Computed values

Crystal; Space group; Theory; Result
LaGd3V4O16; #21; DFT-r2SCAN; μ_0M 0.24 T
Nb3Fe8Zn; #160; DFT-r2SCAN; "μ_0M 1.14 T; spin polarisation P(E_F) 15 %"
Sr5In2Bi; I4/mcm; DFT-r2SCAN; "μ_0M 0.083 T; spin polarisation P(E_F) 11 %"
NiRhVS4; Imma; DFT-r2SCAN; "μ_0M 0.022 T; spin polarisation P(E_F) 40 %"
Na4Cd3PuO8; #166; DFT-r2SCAN; μ_0M 0.11 T
C12H22Co5O14; #2; r²SCAN+rVV10; μ_0M 0.075 T
Ca6PN2; #12; DFT-r2SCAN; "μ_0M 0.053 T; spin polarisation P(E_F) 26 %"
BaNiPuS3; #63; DFT-r2SCAN; "μ_0M 0.34 T; spin polarisation P(E_F) 100 %"
SrLa2RhO6; P21/c; DFT-r2SCAN; μ_0M 0.080 T
Ca2Rh3IrSb4; #115; DFT-r2SCAN; "μ_0M 0.011 T; spin polarisation P(E_F) 15 %"
HfCrC; #189; DFT-r2SCAN; "μ_0M 0.49 T; spin polarisation P(E_F) -10 %"
Tc2Br8F; #2; r²SCAN+rVV10; "μ_0M 0.19 T; spin polarisation P(E_F) 100 %"
KTc(SO4)2; #148; DFT-r2SCAN; μ_0M 0.15 T
Rb2Fe(SO4)2·6H2O Tutton salt; -; r²SCAN+U; μ_0M 0.14 T
YNi4Pt; Cmmm; DFT-r2SCAN; "μ_0M 0.25 T; spin polarisation P(E_F) -49 %"
NaIn2UCl6; #146; r²SCAN+U; μ_0M 0.11 T